First-principles data

a-HfSiO4, Gd_Hf center, arithmetic mean over sites / hybrid DFT (HSE06) (remark: this method failed its lab check; a learned potential made the glass) / (0/1-) CTL above the VBM: 1.17 eV / (0/1-) CTL below the CBM: 4.77 eV
BaSb2B2O7 [R32] / hybrid DFT (HSE06) / calculated direct gap Eg,dir: 4.144 eV
GaGe2V5 (101) surface [I4/mcm], t_film = 8.5 Å / DFT (r2SCAN) / calculated band gap: 0.00 eV
Al6PdRu5 [Immm] / DFT (r2SCAN) / reflectance dip wavelength: 620 nm / reflectance at the local minimum of the reflection spectrum: 34 %
GeSe8V4 (101) surface [I-4m2], top layer Ge, then 4 Se / DFT (r2SCAN) / work function Φ: 5.45 eV
Pm-3n V3Sn(100) on P21 HfZrO4(001) [ferroelectric hafnia (100)] / r2SCAN+rVV10 (remark: this method failed a lab check: work of separation) / ideal work of separation (W_sep): 2.50 J/m^2
C28H22CuN4O6 [P-1] / r2SCAN+rVV10 / EFG tensor eigenvalue Vzz for Cu: -12.1 ×10²¹ V/m² / η of the EFG at Cu: 0.10 / Cu NQCC (absolute value): 64.4 MHz / highest-frequency Cu NQR line: 32.3 MHz
HfS2Se2Zr [Cm], +1% [010] uniaxial strain / HSE06+D3 / longest center-to-vertex distance in the S coordination polyhedron: 2.560 Å / average lateral strain: -0.158 %
Ca3Rh2Si4 [C2/m] / DFT (r2SCAN) / C44: 50.8 GPa / C55: 47.5 GPa / C66: 60.5 GPa / C15: 17.0 GPa / C25: -11.5 GPa / C35: -17.3 GPa
C14H9ClN2O2S [P-1] / r2SCAN+rVV10 / ΔE_hull: 365 meV per atom / cohesive energy per atom: 5.16 eV atom⁻¹ / theoretical density: 1.67 g/cc
monoclinic Ga2S3 [Cc], no spin / r2SCAN+rVV10 / theoretical density: 3.67 g/cc / cohesive energy per atom: 3.87 eV atom⁻¹; vs expt.: Ga2S3 (Cc): density 3.7 g/cm³, cohesive energy 3.92 eV per atom (heats of formation)
GeV2O6 [P-1] / r2SCAN+U / high-frequency edge of the phonon DOS: 846 cm-1 / ⟨ωph⟩: 419 cm-1 / Debye temperature ΘD based on the mean phonon frequency ⟨ω⟩: 805 K / widest phononic band gap: 0 cm-1 / phonon zero-point energy EZP: 78.0 meV per atom / specific heat cv at 298 K: 0.588 kJ/(kg K)
CaBiCr2O8 [F222] / r2SCAN+U / bulk/shear modulus ratio: 3.10 / longitudinal acoustic velocity: 5.44 km s⁻¹ / transverse elastic wave velocity vt: 2.58 km s⁻¹ / average speed of sound: 2.90 km s⁻¹ / Debye temperature (ΘD): 360 K / minimal lattice thermal conductivity (k_min): 1.0 W/(m K)
CuTiZr [I4mm] / DFT (r2SCAN) / number of electrons in occupied 4d states per Zr atom: 3.3 / normalized first moment of the occupied Zr 4d projected density of states about EF: -1.66 eV / number of electrons in occupied 3d states per Ti atom: 2.9 / normalized first moment of the occupied Ti 3d projected density of states about EF: -1.55 eV / number of electrons in occupied 3d states per Cu atom: 9.6 / normalized first moment of the occupied Cu 3d projected density of states about EF: -3.61 eV
HfMoNb2 [Immm] / DFT (r2SCAN) / E_form: -0.06 eV atom⁻¹
AgGaS4Si [I-4], v_S center / r2SCAN with HSE06 band edges / (2+/0) CTL above the VBM: 0.88 eV / (2+/0) CTL below the CBM: 2.68 eV / (0/1-) CTL above the VBM: 2.21 eV / (0/1-) CTL below the CBM: 1.35 eV / (1-/2-) CTL above the VBM: 2.85 eV / (1-/2-) CTL below the CBM: 0.71 eV
AgF6Sb [Ia-3], v_F center, growth conditions giving the lowest defect formation energy / r2SCAN with HSE06 band edges / formation energy (EF = Eg/2): 1.40 eV
Bi6O20P4Pb [P-1] / hybrid DFT (HSE06) / high-frequency relative permittivity: 4.07 / minimum optical phonon frequency at q = 0: 29 cm-1 / highest Γ-point phonon frequency including LO–TO splitting: 1137 cm-1
Cs3PuS3 [P-1] / r2SCAN+rVV10 / average volume per atom: 40.4 Å3/atom
VS2/SnO monolayer / r2SCAN+rVV10 / unrelaxed separation energy per unit area: 0.272 J/m^2 / interface distance d: 3.35 Å / WF of the contact: 5.67 eV / vacuum level shift on adding the 2D layer: -0.574 eV
C12H10O2PbS2 [P21/c] / r2SCAN+rVV10 / C46: 0.0 GPa
Cl6CsK3Tl2 [C2/m] / r2SCAN+rVV10 / electron m* (∥ b): 0.71 m_0 / conduction-band effective mass at 16° from [101]: 1.1 m_0 / conduction-band effective mass at 26° from [10−1]: 2.7 m_0
AgAuTeY2 [P-6m2], P = 1.5 GPa / DFT (r2SCAN) / electronic density of states near the Fermi level (within about 0.2 eV): 0.923 states/eV per atom
Mn4Co8Sn3Si [R-3m] / DFT (PBEsol) / unit-cell edge length a: 4.110 Å / c-axis length: 40.44 Å / theoretical density: 9.057 g/cc / average nearest-neighbor distance: 2.442 Å
As2Cu5Sr [Immm] / DFT (r2SCAN) / EFG tensor eigenvalue Vzz for Sr: -1.57 ×10²¹ V/m² / η of the EFG at Sr: 0.84 / Sr NQCC (absolute value): 11.6 MHz / highest-frequency Sr NQR line: 1.82 MHz / EFG tensor eigenvalue Vzz for As: -1.15 ×10²¹ V/m² / η of the EFG at As: 0.21
Cs2MgP2Zn [Ibam] / r2SCAN+rVV10 / E_form: -0.67 eV atom⁻¹
TiHg2 [P-3m1] / optB86b-vdW / theoretical density: 12.72 g/cc / E_compound − E_competing phases: 172 meV per atom / density of states at the Fermi level: 1.01 per eV per atom
Pd2In [Pnma] / DFT (r2SCAN) / electron-phonon interaction constant λel-ph: 0.27 / Σλ_ν/λ for the three lowest phonon branches (ν = 1–3): 19 % / critical temperature for superconductivity: 0.00 K / superconducting Tc from anisotropic theory: 0.00 K / electronic heat capacity coefficient renormalised by electron-phonon coupling: 3.6 mJ/(K² mol of formula units) / Fermi-level density of states g(EF) summed over spin: 0.41 per eV per atom
Cd4MgS5 [I-4m2] / SevenNet-l3i5 (machine-learned potential) / lowest optical phonon frequency at Γ (imaginary shown as negative): 40.10 cm-1
AuGa4Pt [P4/mmm] / DFT (r2SCAN) / principal plasma energy ratio ħω_p,mid/ħω_p,max: 1 / flat-surface absorptance averaged over the solar spectrum: 26 % / T_vis (daylight, 10 nm thick film): 38 % / negative of the ratio of the real to the imaginary part of the permittivity at 633 nm: 1.18 / power reflection coefficient at 633 nm: 72 % / 633 nm reflectivity contrast between light polarizations: 1 points
NiRh5V2 [I4/mmm] / DFT (r2SCAN) / number of electrons in occupied 3d states per V atom: 3.8 / normalized first moment of the occupied V 3d projected density of states about EF: -2.54 eV / number of electrons in occupied 3d states per Ni atom: 8.7 / normalized first moment of the occupied Ni 3d projected density of states about EF: -2.17 eV / number of electrons in occupied 4d states per Rh atom: 8.2 / normalized first moment of the occupied Rh 4d projected density of states about EF: -3.26 eV
orthorhombic BaGeO3, Ge_i center, growth conditions giving the lowest defect formation energy / r2SCAN with HSE06 band edges / defect formation energy at the valence band maximum (q = +4): -7.69 eV / defect formation energy at the valence band maximum (q = +3): -5.39 eV / defect formation energy at the valence band maximum (q = +2): -4.00 eV / defect formation energy at the valence band maximum (q = 0): 4.51 eV / defect formation energy at the valence band maximum (q = -1): 8.48 eV